Computed values

crystal & symmetry & theory & Sommerfeld coefficient [mJ/(mol K²)] \\
\hline
ZrMoS4 & Cm & PBEsol+DMFT & 11.574 \\
Ga1 Mo4 Se4 Te4 & F$\bar{4}$3m & PBEsol+DMFT & 56.50 \\